Computed values

r2SCAN+rVV10 gives monoclinic Na<sub>5</sub>InBr<sub>6</sub> (#12) a V<sub>zz</sub> at the In nucleus of 0.76 ×10²¹ V/m², a (V<sub>xx</sub> − V<sub>yy</sub>)/V<sub>zz</sub> at the In site of 0.38, an In NQCC (absolute value) of 14.1 MHz and an In NQR frequency ν<sub>NQR</sub> (highest line) of 2.32 MHz.
r²SCAN gives triclinic K<sub>5</sub>Tl(CO<sub>3</sub>)Se<sub>3</sub> (#2) a V<sub>zz</sub> at the Tl nucleus of 21.9 ×10²¹ V/m², a (V<sub>xx</sub> − V<sub>yy</sub>)/V<sub>zz</sub> at the Tl site of 0.62, a V<sub>zz</sub> at the C nucleus of 3.04 ×10²¹ V/m² and a (V<sub>xx</sub> − V<sub>yy</sub>)/V<sub>zz</sub> at the C site of 0.08.
r²SCAN predicts that monoclinic Y<sub>2</sub>CuSn (#11) has a V<sub>zz</sub> at the Cu nucleus of 6.60 ×10²¹ V/m², a (V<sub>xx</sub> − V<sub>yy</sub>)/V<sub>zz</sub> at the Cu site of 0.28, a Cu NQCC (absolute value) of 35.1 MHz, a Cu NQR frequency ν<sub>NQR</sub> (highest line) of 17.8 MHz, a V<sub>zz</sub> at the Sn nucleus of -2.63 ×10²¹ V/m² and a (V<sub>xx</sub> − V<sub>yy</sub>)/V<sub>zz</sub> at the Sn site of 0.44.
r2SCAN+rVV10 predicts that monoclinic La<sub>5</sub>ScSe<sub>6</sub> (#12) has a V<sub>zz</sub> at the Sc nucleus of 0.57 ×10²¹ V/m², a (V<sub>xx</sub> − V<sub>yy</sub>)/V<sub>zz</sub> at the Sc site of 0.11, a Sc NQCC (absolute value) of 3.03 MHz and a Sc NQR frequency ν<sub>NQR</sub> (highest line) of 0.648 MHz.